Simulation summary

ordered Ba0.5Sr0.5CuSeF (P4mm), hole-type charge carriers by HSE06 + SOC => highest power factor over relaxation time (300 K) 8.7 ×10¹⁰ W/(m K² s), highest power factor over relaxation time (600 K) 24 ×10¹⁰ W/(m K² s), highest power factor over relaxation time (900 K) 37 ×10¹⁰ W/(m K² s)
SnSc2Te4 (C2/m), electrons as charge carriers by HSE06 + SOC => highest power factor over relaxation time (with a coefficient of at least 100 microvolt per K, 300 K) 12 ×10¹⁰ W/(m K² s)